DFT results

ScMn$_2$NaO$_6$ (#59)
functional: r2SCAN meta-GGA
density: 4.69 g cm⁻³
atomisation energy per atom: 5.29 eV per atom

TiVF6 (P4/mcc)
functional: r2SCAN+rVV10
density: 3.13 g cm⁻³
atomisation energy per atom: 5.40 eV per atom
N(E$_F$): 0.29 per eV per atom

FeNiP$_2$S$_6$ (#5)
functional: r2SCAN+rVV10
density: 3.23 g cm⁻³
signed distance to the hull of all other phases (positive above): 8 meV atom⁻¹
atomisation energy per atom: 3.96 eV per atom

Cr$_2$OF$_3$ (#5)
functional: r2SCAN+U
density: 4.21 g cm⁻³
signed distance to the hull of all other phases (positive above): 69 meV atom⁻¹

ZnNa$_2$Se$_2$ (#72)
functional: r2SCAN+rVV10
density: 3.87 g cm⁻³
atomisation energy per atom: 2.97 eV per atom

Ta$_2$Co$_2$K$_4$O$_{11}$ (#166)
functional: r2SCAN+U
density: 4.95 g cm⁻³

CuInP2S6 (Cc)
functional: DFT-LDA
density: 3.71 g cm⁻³

NiCaSiN (#129)
functional: r2SCAN meta-GGA
density: 4.20 g cm⁻³
signed distance to the hull of all other phases (positive above): 2 meV atom⁻¹
atomisation energy per atom: 5.06 eV per atom
N(E$_F$): 0.23 per eV per atom